{"compound": "Mn2MgNaO4", "space_group": "P-1, No. 2", "method": "r2SCAN+U", "magnitude of the Mg quadrupole coupling constant [MHz]": 6.39, "frequency of the uppermost Mg NQR line [MHz]": 1.74}